Simulation summary

| Crystal | Symmetry | Theory | Remark | Result |
|---|---|---|---|---|
| tetragonal rutile vanadium dioxide | - | WC | - | net magnetic moment 1.00 μB/formula unit |
| RuNiPt4 | Amm2 | PBEsol | another spin order may be lower | net magnetic moment 1.47 μB per formula unit |